barium zirconium oxide (BaZrO3) in I4/mcm, zirconium-site niobium (NbZr) by DD-RSH-CAM → transition level above valence band (+1/0) 4.46 eV, transition level below conduction band (+1/0) 1.37 eV, transition level above valence band (0/-1) 5.00 eV, transition level below conduction band (0/-1) 0.82 eV, transition level above valence band (-1/-2) 5.54 eV, transition level below conduction band (-1/-2) 0.29 eV
RhF3 in R-3c, S on F's site by hybrid DFT (HSE06) → transition level above valence band (+1/0) 0.57 eV, transition level below conduction band (+1/0) 2.57 eV, transition level above valence band (0/-1) 3.03 eV, transition level below conduction band (0/-1) 0.12 eV
tellurium(IV) oxide (TeO2) in C2/c, oxygen-site fluorine (FO) by r2SCAN+rVV10 with HSE06 band edges (remark: further charges may be stable) → transition level above valence band (+1/-1) 2.49 eV, transition level below conduction band (+1/-1) 1.28 eV
La2Zr2O7 in Fd-3m, interstitial O by hybrid DFT (HSE06) → transition level above valence band (0/-2) 1.38 eV, transition level below conduction band (0/-2) 4.22 eV
AgTaS3 in Cmcm, sulfur-site phosphorus (PS), on the 8f position with (x, y, z) = (0, 0.33, 0.57) by r2SCAN with HSE06 band edges (remark: further charges may be stable) → transition level above valence band (+1/-1) 0.33 eV, transition level below conduction band (+1/-1) 0.05 eV
Hf2ON2 in I4/mmm, nitrogen vacancy (VN) by DD-RSH-CAM (remark: further charges may be stable) → transition level above valence band (+3/+2) 1.13 eV, transition level below conduction band (+3/+2) 2.73 eV, transition level above valence band (+2/+1) 1.70 eV, transition level below conduction band (+2/+1) 2.16 eV, transition level above valence band (+1/0) 3.82 eV, transition level below conduction band (+1/0) 0.04 eV
PdSe2O5 in C2/c, palladium self-interstitial (Pd_i) by hybrid DFT (HSE06) (remark: further charges may be stable) → transition level above valence band (+1/0) 1.54 eV, transition level below conduction band (+1/0) 1.32 eV
Ge7Si9 in Pm, germanium-site nitrogen (NGe), 1b (0.38, 0.5, 1.0) by DD-RSH-CAM → transition level above valence band (0/-1) 0.57 eV, transition level below conduction band (0/-1) 0.35 eV